DFT results

| crystal | symmetry | functional | result |
|---|---|---|---|
| CaZnGa4 | Cmcm | r2SCAN | E_hull 106 meV atom⁻¹; atomisation energy per atom 2.74 eV/atom; DOS at EF 0.30 per eV per atom; bare linear specific-heat coefficient γb 4.26 mJ/(mol K²); density 5.64 g/cc |
| Co2GaLa5 | I4/mcm, no. 140 | r2SCAN | E_hull 75 meV atom⁻¹; atomisation energy per atom 4.15 eV/atom; DOS at EF 0.73 per eV per atom; bare linear specific-heat coefficient γb 13.76 mJ/(mol K²); density 6.84 g/cc |
| BaCoIrAs2 | I-4m2 | r2SCAN | E_hull 22 meV atom⁻¹; atomisation energy per atom 4.61 eV/atom; DOS at EF 0.54 per eV per atom; bare linear specific-heat coefficient γb 6.40 mJ/(mol K²); density 8.51 g/cc; formation enthalpy with spin-orbit coupling -0.680 eV/atom |
| MoP2 (molybdenum diphosphide) | Cmc21, no. 36 | r2SCAN | E_hull 0.0 meV atom⁻¹; atomisation energy per atom 4.69 eV/atom; DOS at EF 0.17 per eV per atom; bare linear specific-heat coefficient γb 1.20 mJ/(mol K²); density 5.92 g/cc |
| HfTi2Ni2Pd2As4 | Pm | r2SCAN | E_hull 46 meV atom⁻¹; atomisation energy per atom 4.81 eV/atom; DOS at EF 0.12 per eV per atom; bare linear specific-heat coefficient γb 3.2 mJ/(mol K²); density 8.49 g/cc; formation enthalpy with spin-orbit coupling -0.745 eV/atom |
| Ca2Ge4NbPt3 | P-4m2, no. 115 | r2SCAN | E_hull 57 meV atom⁻¹; atomisation energy per atom 5.07 eV/atom; DOS at EF 0.38 per eV per atom; bare linear specific-heat coefficient γb 9.0 mJ/(mol K²); density 9.10 g/cc; formation enthalpy with spin-orbit coupling -0.747 eV/atom |
| CoFe2V | Fm-3m, no. 225 | r2SCAN | E_hull 43 meV atom⁻¹; atomisation energy per atom 4.81 eV/atom; DOS at EF 0.61 per eV per atom; bare linear specific-heat coefficient γb 5.76 mJ/(mol K²); density 7.62 g/cc |
| PtZnIn | F-43m | r2SCAN | E_hull 74 meV atom⁻¹; atomisation energy per atom 3.67 eV/atom; DOS at EF 0.38 per eV per atom; bare linear specific-heat coefficient γb 2.70 mJ/(mol K²); density 10.59 g/cc; formation enthalpy with spin-orbit coupling -0.463 eV/atom |
| GaNi4Ti | C2/m, no. 12 | r2SCAN | E_hull 90 meV atom⁻¹; atomisation energy per atom 4.71 eV/atom; DOS at EF 0.54 per eV per atom; bare linear specific-heat coefficient γb 7.62 mJ/(mol K²); density 8.34 g/cc |
| GaMg3Pd4 | I4/mmm, no. 139 | r2SCAN | E_hull 1 meV atom⁻¹; atomisation energy per atom 3.76 eV/atom; DOS at EF 0.40 per eV per atom; bare linear specific-heat coefficient γb 7.60 mJ/(mol K²); density 7.71 g/cc |
| Al3Rh7 | C2/m, no. 12 | r2SCAN | E_hull 83 meV atom⁻¹; atomisation energy per atom 5.50 eV/atom; DOS at EF 0.61 per eV per atom; bare linear specific-heat coefficient γb 14.3 mJ/(mol K²); density 9.78 g/cc |
| BaYMn2O5 | P4/nmm | r2SCAN+U | E_hull 0.0 meV atom⁻¹; DOS at EF 0.07 per eV per atom; bare linear specific-heat coefficient γb 1.44 mJ/(mol K²); density 5.86 g/cc |
| Ba8CuPd3 | R-3m, no. 166 | r2SCAN+rVV10 | E_hull 27 meV atom⁻¹; atomisation energy per atom 3.23 eV/atom; DOS at EF 0.64 per eV per atom; bare linear specific-heat coefficient γb 18.2 mJ/(mol K²); density 4.61 g/cc |
| CoPt2Rh | P4mm, no. 99 | r2SCAN | E_hull 52 meV atom⁻¹; atomisation energy per atom 5.44 eV/atom; DOS at EF 0.84 per eV per atom; bare linear specific-heat coefficient γb 7.92 mJ/(mol K²); density 16.37 g/cc; formation enthalpy with spin-orbit coupling -0.056 eV/atom |
| Ge3Mn2RuSc3 | Amm2, no. 38 | r2SCAN | E_hull 0.0 meV atom⁻¹; atomisation energy per atom 4.80 eV/atom; DOS at EF 0.54 per eV per atom; bare linear specific-heat coefficient γb 11.52 mJ/(mol K²); density 6.11 g/cc |
| YRh3As | I4mm | r2SCAN | E_hull 39 meV atom⁻¹; atomisation energy per atom 5.44 eV/atom; DOS at EF 0.46 per eV per atom; bare linear specific-heat coefficient γb 5.45 mJ/(mol K²); density 9.11 g/cc |